Computed values

| formula | space group | method | result |
|---|---|---|---|
| tetragonal Y2HfTi3Rh6 | I4mm, no. 107 | PBEsol | volume 16.5 Å³/atom |
| MgCdSSe | P4/mmm | PET-MAD-S 1.6 (machine-learned potential) | bulk modulus 72 GPa |